DFT results

Task: estimate the DFT-HSE06 result for a N-on-Ga antisite defect in monoclinic ScGa3N4 in Cm (on the 2a site, fractional coordinates 0.5, 0, 0.49) (remark: further charges may be stable).
Answer: 0–0 transition energy for electron capture starting from charge state +1 1.74 eV, reorganisation energy λ for electron capture by a centre of charge +1 1.34 eV, mean phonon energy ħω for electron capture at q = +1 32 meV, lower bound on the Huang–Rhys factor S for electron capture in charge state +1 41.8 and classical electron capture barrier for charge state +1 0.03 eV

Q: What does DFT-HSE06 give for a Ta interstitial in monoclinic HfO2?
A: The zero-phonon line for hole capture in charge state +3 is 3.02 eV, the relaxation energy for hole capture in charge state +3 is 1.03 eV, the peak photon energy emitted if hole capture by the +3 charge state is radiative is 1.98 eV and the photoluminescence linewidth at 300 K for recombination of a valence-band hole with the defect in charge state +3 is 0.65 eV.